First-principles data

At the PBEsol level, Ba3Pd2Au3 in Cmcm shows a magnetic moment of 0.00 μB/formula unit.
According to r2SCAN, MnBa2SO6 in Fm-3m, #225 has a magnetic moment of 0.00 μB/formula unit.